First-principles data

We ran DFT (r2SCAN) on ScHfAu4 (P4/mmm) and found that its unit-cell volume is 109.8 Å³ and its number of atoms in the cell is 6. When Al₂AgMgSr (No. 44) is calculated with r2SCAN+D3(BJ)-ATM, the unit-cell volume is 230.3 Å³ and the number of formula units Z is 2.